{"compound": "Hf2 N3 Y1", "space_group": "#164", "method": "r2SCAN meta-GGA", "states at the Fermi level per eV per atom of its element (Y 4d)": 0.36, "states at the Fermi level per eV per atom of its element (Hf 5d)": 0.41, "states at the Fermi level per eV per atom of its element (N 2p)": 0.083}
{"compound": "Ba2 Cs1 O5 U1", "space_group": "#71", "method": "r²SCAN+U", "hole mass (along b) [m_e]": 40}
{"compound": "C18H10Cl2N2O4", "space_group": "P21/c", "method": "r²SCAN+rVV10", "hole mass (along b) [m_e]": 1.7, "hole mass (at 7° from the normal to the ab plane) [m_e]": 35}
{"compound": "Ca1 Pt1 Sn4", "space_group": "#11", "method": "r2SCAN meta-GGA", "electrons per atom (filled shells, Pt 5d)": 9.0, "band centre from the Fermi level (filled shells, Pt 5d) [eV]": -4.01, "electrons per atom (filled shells, Sn 5s)": 1.6, "band centre from the Fermi level (filled shells, Sn 5s) [eV]": -7.33, "electrons per atom (filled shells, Sn 5p)": 2.7, "band centre from the Fermi level (filled shells, Sn 5p) [eV]": -3.45}
{"compound": "V3(PO4)2", "space_group": "C2/m", "method": "r2SCAN meta-GGA", "energy of formation [eV/atom]": -2.42}
{"compound": "Na3 O3 P1 S1", "space_group": "#161", "method": "r2SCAN meta-GGA", "energy above hull [meV/atom]": 0.0, "cohesive energy [eV/atom]": 4.33, "density [g/cm³]": 2.51}
{"compound": "Cu5 S2 Se2", "space_group": "#8", "method": "r2SCAN meta-GGA", "mean Bader charge (Cu) [e]": 0.54, "mean Bader charge (Se) [e]": -0.58, "mean Bader charge (S) [e]": -0.76}
{"compound": "X1-Lu2SiO5", "system": "Zr_{Lu} defect, 4e site, x = 0.36, y = 0.14, z = 0.01, in the growth limit that most favours the defect", "method": "r²SCAN with HSE06 band edges", "formation energy with Fermi level at valence band top (charge +1) [eV]": -3.56, "formation energy with Fermi level at valence band top (charge 0) [eV]": 1.51, "formation energy with Fermi level at valence band top (charge -1) [eV]": 7.83, "formation energy with Fermi level at valence band top (charge -2) [eV]": 14.31}
{"compound": "β-Pt2Si", "method": "HSE06 with spin–orbit coupling", "undoped conductivity over relaxation time (300 K) [×10¹⁸ per Ω m s]": 290, "undoped conductivity over relaxation time (600 K) [×10¹⁸ per Ω m s]": 290, "undoped conductivity over relaxation time (900 K) [×10¹⁸ per Ω m s]": 290}
{"compound": "Cu2 S4 Sn1 Zn1", "space_group": "#82", "method": "r²SCAN0", "computed band gap [eV]": 2.41}
{"compound": "tetragonal Hf2Ge(112) grown on face-centered cubic Pt(111)", "method": "r²SCAN+rVV10", "work of separation [J/m²]": 5.87, "shortest distance across [Å]": 2.41, "contact potential [eV]": -2.53}
{"compound": "Ce2 La1 O8 U1", "space_group": "#47", "method": "r²SCAN+U", "net moment [μB/atom]": 0.00}